DFT results

MgGaSn [P-1] by DFT (r2SCAN) -> reflectance trough wavelength 420 nm, dip reflectance 66 %
Ba2Pd6GaB [R-3m] by DFT (r2SCAN) -> reflectance trough wavelength 740 nm, dip reflectance 43 %
Sc8Ru2Au [Imm2] by DFT (r2SCAN) -> reflectance trough wavelength 460 nm, dip reflectance 48 %
La5Au [P4/mmm] by DFT (r2SCAN) -> reflectance trough wavelength 580 nm, dip reflectance 61 %
SrAgAu2Ga2 [P-3m1] by DFT (r2SCAN) -> reflectance trough wavelength 410 nm, dip reflectance 50 %
La4CBi2 [I4/mmm] by r²SCAN+rVV10 -> reflectance trough wavelength 410 nm, dip reflectance 35 %
Sc3Co2Pt [P4/mmm] by DFT (r2SCAN) -> reflectance trough wavelength 670 nm, dip reflectance 44 %
CrMnNi4Sn2 [R-3m] by DFT (r2SCAN) -> reflectance trough wavelength 440 nm, dip reflectance 35 %